{"compound": "Cs2KMoBr4F2", "space_group": "I4/mmm", "method": "PBEsol", "remark": "another spin order may be lower", "total spin moment [μB/formula unit]": 3.0}
{"compound": "Co4SiGe", "space_group": "Pmc21", "method": "PBEsol", "remark": "another spin order may be lower", "total spin moment [μB/formula unit]": 1.12}
{"compound": "ZnNi2O4", "space_group": "I41/amd", "method": "r2SCAN", "total spin moment [μB/formula unit]": 2.00}
{"compound": "LiI2", "space_group": "Cm", "method": "r²SCAN+D4", "total spin moment [μB/formula unit]": 0.00}
{"compound": "Na2BiCu4O8", "space_group": "P2/c", "method": "r2SCAN", "total spin moment [μB/formula unit]": 0.00}
{"compound": "AlSbI6", "space_group": "P21/m", "method": "r²SCAN+rVV10", "total spin moment [μB/formula unit]": 0.00}
{"compound": "Tl2PbCu(NO2)6", "space_group": "Fmmm", "method": "r2SCAN", "total spin moment [μB/formula unit]": 1.00}
{"compound": "manganese(II) hydroxide", "space_group": "P212121", "method": "r²SCAN+rVV10", "total spin moment [μB/formula unit]": 0.00}
{"compound": "Ag2Au2Zn", "space_group": "C2/m", "method": "r2SCAN", "total spin moment [μB/formula unit]": 0.00}
{"compound": "PbSnS2", "space_group": "Pmc21", "method": "r²SCAN+rVV10", "total spin moment [μB/formula unit]": 0.00}
{"compound": "BiWSe3", "space_group": "P21", "method": "PBE", "total spin moment [μB/formula unit]": 0.00}
{"compound": "AgZn2GaSe4", "space_group": "I-42m", "method": "HSE06", "total spin moment [μB/formula unit]": 0.00}
{"compound": "Na4Ti3O8", "space_group": "F222", "method": "r2SCAN", "total spin moment [μB/formula unit]": 0.00}
{"compound": "Fe2RhCo2NiGa2", "space_group": "P-4m2", "method": "HISS", "remark": "another spin order may be lower", "total spin moment [μB/formula unit]": 11.00}
{"compound": "CoCrO4H2", "space_group": "P-3m1", "method": "r²SCAN+U", "total spin moment [μB/formula unit]": 0.00}
{"compound": "titanium monotelluride", "space_group": "P4/nmm", "method": "r2SCAN", "total spin moment [μB/formula unit]": 0.00}
{"compound": "CsCl-type LuIr", "method": "PBE+D3", "total spin moment [μB/formula unit]": 0.00}
{"compound": "MgMn2Rh3", "space_group": "P4/mmm", "method": "MS1", "remark": "other calculations of this phase find no net moment", "total spin moment [μB/formula unit]": 7.90}
{"compound": "Th4Te5", "space_group": "I4/m", "method": "r2SCAN", "total spin moment [μB/formula unit]": 0.00}
{"compound": "Ti3C", "space_group": "R-3m", "method": "PBEsol", "total spin moment [μB/formula unit]": 0.00}
{"compound": "Al4RhF15", "space_group": "R-3c", "method": "r2SCAN", "total spin moment [μB/formula unit]": 0.00}
{"compound": "BaIr4Sb12", "space_group": "Im-3", "method": "r²SCAN+rVV10", "total spin moment [μB/formula unit]": 0.00}
{"compound": "manganese dioxide", "space_group": "Pbcn", "method": "r²SCAN+U+rVV10", "total spin moment [μB/formula unit]": 0.00}
{"compound": "Rb2ZrBr6", "space_group": "Fm-3m", "method": "r2SCAN", "total spin moment [μB/formula unit]": 0.00}